DFT results

1. Cs2AuAlI6 (space group P4/mmm): MACE-MPA-0 (machine-learned potential) unit-cell volume (Z = 1) 415.8 Å³
2. Cd3Sn2Se4Te (space group R3m): r²SCAN conventional cell volume (hexagonal axes) 769.9 Å³, number of formula units Z 3, volume per atom 25.66 Å³
3. tetragonal La1 Li1 O2 (space group P4/nmm, No. 129): HSE06 unit cell volume (8 atoms) 115.4 Å³
4. tetragonal Pb2ZrTiO6 (PZT 50/50) (space group P4mm, No. 99): PBEsol conventional cell volume 134.8 Å³, number of atoms in the cell 10
5. trigonal C1 N5 Nb5 V1 (space group P3m1, No. 156): PET-OMat-S (machine-learned potential) conventional cell volume 130.0 Å³, number of formula units Z 1
6. Sr5Al5Si (space group P-6m2): r²SCAN unit cell volume (11 atoms) 307.2 Å³
7. tetragonal N2 Sr1 Ti1 (space group P4/nmm, No. 129): PBE+D2 unit cell volume 114.7 Å³, number of atoms in the cell 8
8. Ca3AsI3 perovskite: PET-MAD-S 1.6 (machine-learned potential) unit cell volume 241.2 Å³, number of formula units Z 1